First-principles data

Zr7Co3 (space group P63mc); DFT-r2SCAN; field gradient Vzz (Co) 7.97 ×10²¹ V/m²; field gradient's asymmetry (Co) 0.40; quadrupole coupling size (Co) 80.9 MHz; highest NQR line (Co) 17.1 MHz
SrCa2LaCu (space group P4/mmm); DFT-r2SCAN; unscreened plasma energy of free electrons 2.73 eV; least unscreened plasma energy over polarisations 2.47 eV; lowest plasmon 9.25 eV; plasmonic quality −ε1/ε2 at 633 nm 0.82; sunlight absorbed by an opaque piece 37 %; daylight through a 10 nm film 45 %
orthorhombic Ga2Ag4Sr (space group Cmmm, orthorhombic); DFT-r2SCAN; energy of formation -0.24 eV per atom
orthorhombic Bi5Pd3Sr2 (space group Cmc2_1, orthorhombic); r2SCAN+rVV10; energy of formation -0.56 eV per atom
3R-ZrCl2 (space group R3m); r2SCAN with spin–orbit coupling (remark: The undoped crystal's own electrons and holes change the coefficient by 10 μV/K or more up to 10¹⁸ per cm³ at 900 K, and the second set's often at heavier doping and lower temperature too. Those values hang on the gap, and on giving electrons and holes the same relaxation time. r2SCAN usually makes a gap too narrow. HSE06 gives these bands a gap of 1.36 eV); undoped Seebeck coefficient (600 K) 141 μV/K; undoped Seebeck coefficient (900 K) 111 μV/K
hexagonal Zn3Ta4 (space group P6/mmm, hexagonal); DFT-r2SCAN; permittivity at 633 nm (ε2) 24
cubic Co5Se8 (space group F-43m, cubic); DFT (LDA); density of states within about 0.4 eV of the Fermi level 0.732 states/eV per atom
V3B4(001)/BaSnO3(110), fit 3; r2SCAN+rVV10; shortest distance across 1.75 Å; interface dipole -0.209 eV
rhombohedral UYO4 (space group R-3m, rhombohedral); r2SCAN+U; distance to the next valence band of its spin 1.82 eV
tetragonal Ru2CaGe2 (space group I4/mmm, tetragonal); DFT-r2SCAN; electron phonon coupling lambda 0.20; three lowest branches share of lambda 47 %; superconducting temperature 0.00 K; superconducting temperature anisotropic 0.00 K; Sommerfeld coefficient with phonon enhancement 4.7 mJ/(K² mol of formula units); states of both spins at Fermi level 0.33 per eV per atom
orthorhombic Sn2SrF11 (space group Cmmm, orthorhombic); DFT-r2SCAN; hole mass (along c) 1.8 m_e; hole mass (along b) 5.3 m_e; hole mass (along a) 26 m_e
BiAuO3 (space group Pnma); r2SCAN+rVV10 (remark: without LO-TO splitting); top optical phonon 619 cm⁻¹